First-principles data

SrCaGe2 in Pmc21 by r2SCAN => magnitude of e²qQ/h at the Ca site 1.83 MHz, frequency of the uppermost Ca NQR line 0.390 MHz
MgMnVS₄ in #44 by r2SCAN => magnitude of e²qQ/h at the V site 2.58 MHz, frequency of the uppermost V NQR line 0.544 MHz